crystal, symmetry, functional, remark, result
Cl6 Ga1 In1 Pa1, P-31c, r2SCAN+rVV10, -, total spin moment per formula unit 1.00 μB
B40 Be7 C1, P1, r²SCAN, -, total magnetic moment 0.00 μB/formula unit
half-Heusler GdPdBi, -, LAK, in its own antiferromagnetic order, total spin moment 0.00 μB per formula unit
Fr2MoCuI6, Fm-3m, EV93, not the ground state, magnetic moment 3.0 μB/formula unit
Li1 P1 Sn1, R3m, r2SCAN+rVV10, -, net magnetic moment 0.00 μB/formula unit
Mo7 Ta1, Immm, r²SCAN, -, net moment 0.00 μB per formula unit
Co2 La6 N9 Sr3, I4/mmm, PBE, -, net moment per formula unit 0.00 μB
S5 Ta1 V1, Pm, PBE, -, total magnetic moment 0.24 μB/formula unit
Cu1 N1 S1 Th1, P4/nmm, r2SCAN+rVV10, -, net moment per formula unit 0.00 μB
RbMnBr4, R-3, PBE, -, total spin moment per formula unit 4.00 μB
Pd1 Ti2 Zn1, I4/mmm, r²SCAN, -, magnetic moment 0.00 μB/formula unit
Au1 Ni1 Pd4, Pmmm, r²SCAN, -, net magnetic moment per formula unit 1.95 μB
Ge1 O5 Sn1 Sr1, C2/c, r²SCAN, -, total spin moment per formula unit 0.00 μB
MgHgGa3As3Se2, Cm, r2SCAN+rVV10, -, net moment 0.00 μB per formula unit
As4S7, P-1, r2SCAN+D4, -, magnetic moment 0.00 μB per formula unit
FeWCl5, Ama2, r2SCAN+U+rVV10, -, magnetic moment per formula unit 0.00 μB
ScOs2, P63/mmc, HSE06, -, net moment 0.40 μB per formula unit
calcite-type FeBO3, -, HSE03, not the ground state, net moment per formula unit 5.0 μB
Cu1 K1 Mn1 S2, I-4m2, WC, other calculations of this phase find no net moment, total magnetic moment 5.0 μB/formula unit
NiVAs2, Pmn21, PBE, another spin order may be lower, net magnetic moment 0.98 μB per formula unit
S5 Se3 V4, Cm, HSE06+D3(BJ), another spin order may be lower, net magnetic moment 4.30 μB/formula unit
Hf1 N2 Pa2 Si1, Pmmn, r²SCAN, -, net magnetic moment 0.00 μB per formula unit
Au1 La4 Pd1, P4/mcc, r²SCAN, -, magnetic moment 0.00 μB per formula unit
Fr2NaAsI6, Fm-3m, r²SCAN, -, total magnetic moment 0.00 μB/formula unit
Ni1 Rh14, P42/mnm, r²SCAN, -, total magnetic moment 13.60 μB per formula unit
Cs2Te5, Cmcm, r2SCAN+rVV10, -, net moment 0.00 μB/formula unit
Br2 Gd1 P1 Y1, P3m1, r2SCAN+rVV10, -, net magnetic moment 0.00 μB/formula unit
Al1 As1 Co2 Gd2, P4mm, WC, another spin order may be lower, magnetic moment 14.84 μB/formula unit
Bi1 K1 Ni1 O6 Te1, Pc, r2SCANh, -, net magnetic moment 0.00 μB/formula unit
Si2 U1, I41/amd, vdW-DF-cx, in its own antiferromagnetic order, magnetic moment 0.00 μB per formula unit
Ag3 F6 I2 Ru1, C2/m, r²SCAN, -, net magnetic moment per formula unit 0.00 μB
As1 Dy1 O1 Zn1, P4/nmm, HSE06, 4f moments left out, magnetic moment 0.00 μB/formula unit